r²SCAN predicts that PtPS (space group P213) has a unit cell volume of 199.4 Å³, a number of atoms in the cell of 12 and a volume per atom of 16.62 Å³. PET-OMat (a learned potential that was trained on PBE), at its own relaxed structure and not DFT's gives tetragonal RuO2 (space group P4_2/mnm) a cell volume of 63.72 Å³, a number of formula units Z of 2 and a volume per atom of 10.62 Å³. r2SCAN+D3(BJ) gives HfTiS2Se2 (space group P2/m) a volume of the conventional unit cell of 132.9 Å³ and a number of atoms in the cell of 6. r²SCAN predicts that BaScIn2 (space group P4/mmm) has a unit-cell volume (4 atoms) of 117.3 Å³. r²SCAN predicts that monoclinic ZnScGaZrN4 (space group Pc) has a unit cell volume of 210.6 Å³, a number of atoms in the cell of 16 and a volume per atom of 13.16 Å³. HSE06+D3(BJ) gives monoclinic InSe (space group C2/m) a volume of the conventional unit cell (24 atoms) of 664.5 Å³. r²SCAN gives tetragonal SrSnSe2F (space group P4/nmm) a unit-cell volume of 242.0 Å³, a number of formula units Z of 2 and a volume per atom of 24.20 Å³. PET-OMAD-S (machine-learned potential) predicts that cubic TiPdPb (space group F-43m) has a unit cell volume of 242.4 Å³ and a number of formula units Z of 4.